DFT results

tetragonal LiMg₆GaO₈ (P4/mmm) was studied in AFQMC on the volume (with the RPA's size correction), where its auxiliary-field QMC bulk modulus B equals 148 GPa, its equilibrium volume V0 from auxiliary-field QMC equals 9.26 Å3/atom and its volume correction ΔV/V from AFQMC equals 0.8 %.

rhombohedral InAsO₃ (R3m) was studied in AFQMC on the volume (with the RPA's size correction), where its auxiliary-field QMC bulk modulus B equals 93.1 GPa, its equilibrium volume V0 from auxiliary-field QMC equals 15.37 Å3/atom and its volume correction ΔV/V from AFQMC equals -1.3 %.